DFT results

Crystal, experiment, Method, ΔE_hull [meV atom⁻¹], E_coh [eV per atom], Theoretical density [g/cm3]
alpha-K2CO3, K2CO3 (P21/c): density = 2.42 g/cm³ (293 to 298 K), r²SCAN, 15, 4.87, 2.35